First-principles data

| Crystal | Space group | Theory | Average interband ε_2 from 800 to 2500 nm | ⟨σ_abs⟩/V over the 700–1350 nm band for a small sphere in H₂O [μm² per μm³] | ⟨σ_abs⟩/V over the 400–700 nm band for a small sphere in H₂O [μm² per μm³] |
|---|---|---|---|---|---|
| Ca2PrRh | Pnma | r²SCAN | 33.2 | 6.3 | 21.7 |